DFT results

[G₀W₀@r2SCAN] BiInTe3 (P21/m), start: r²SCAN: least direct gap by G0W0 from r2SCAN = 0.78 eV, excess of the least direct gap over the band gap by G0W0 from r2SCAN = 0.00 eV
[G₀W₀@r2SCAN] calcite-type gallium borate (R-3c), start: r²SCAN: least direct gap by G0W0 from r2SCAN = 7.27 eV, excess of the least direct gap over the band gap by G0W0 from r2SCAN = 0.00 eV
[G₀W₀@r2SCAN] scandium(III) telluride (C2/c): least direct gap by G0W0 from r2SCAN = 1.26 eV, excess of the least direct gap over the band gap by G0W0 from r2SCAN = 0.27 eV